AuGaTiS$_{4}$ in Imma
functional: r2SCAN+rVV10
calculated energy gap: 0.00 eV

MgPtAuIn in P4mm
functional: r²SCAN
main component V$_{zz}$ of the EFG tensor at Mg: 0.49 ×10²¹ V/m²
η$_{Q}$(Mg): 0.00
Mg NQCC (absolute value): 2.38 MHz
highest NQR transition frequency for Mg: 0.714 MHz
main component V$_{zz}$ of the EFG tensor at In: -3.23 ×10²¹ V/m²
η$_{Q}$(In): 0.00

amorphous Ge$_{33}$Se$_{44}$S$_{23}$ (at.%)
functional: r²SCAN
remark: a learned potential made the glass
ε(0): 7.61

Pb2GeF8 in C2/m
functional: GW (G0W0 from PBEsol)
calculated energy gap: 7.34 eV

ScGa$_{4}$AlAs$_{6}$ in P3m1
functional: HSE
calculated direct band gap: 1.580 eV

Au2SnSb in P4/mmm, -1.6% uniaxial strain along [110]
functional: MS-PBEl
volume: 22.5 Å³ per atom

Zr$_{3}$Ru$_{4}$Sb in R$\bar{3}$m
functional: r²SCAN
normalized volume derivative of the magnetic moment, (V/M)(dM/dV): 4.21
bulk modulus: 188 GPa

ScTi$_{2}$N$_{2}$ in Immm
functional: r²SCAN
remark: the crystal is unstable
driving force (−ΔE) for reaction with solid copper: 0.18 eV per Cu atom

Ca4GeN4 in P21/c
functional: r²SCAN
K$_{0}$: 91 GPa

Ca4InO5 in I4/m
functional: r²SCAN
K$_{0}$: 117 GPa

Sc4IrPd3 in P4/mmm
functional: MACE-MPA-0 (machine-learned potential)
second-order elastic constant C$_{44}$: 49.74 GPa
Poisson's ratio from the Hill-averaged bulk and shear moduli: 0.345
longitudinal wave speed c$_{L}$ in a polycrystal: 4.545 km s⁻¹
polycrystalline transverse sound velocity: 2.213 km s⁻¹
Debye temperature from elastic constants: 283.5 K

TiCrIr6 in P4/mmm
functional: PBEsol+SOC
magnetic moment: 0.08 Bohr magnetons per atom